First-principles data

r2SCAN+rVV10 run on EuI2 (Pnma) finished: density = 6.10 g/cm^3, ΔE vs. competing phases = 25 meV atom⁻¹, cohesive energy E_c = 3.60 eV/atom; vs observed: EuI2 (monoclinic, P21/c): density 5.5 g/cm³ (298 K)
GGA-PBE run on LiTmS2 (R-3m, #166) finished: density = 5.02 g/cm^3, ΔE vs. competing phases = -57 meV atom⁻¹
r²SCAN run on beta-NaS (P63/mmc), at 4 GPa finished: computed bandgap energy = 1.64 eV
r2SCAN+rVV10 run on AcPtSb (P213, #198) finished: formation energy from the elements = -1.18 eV/atom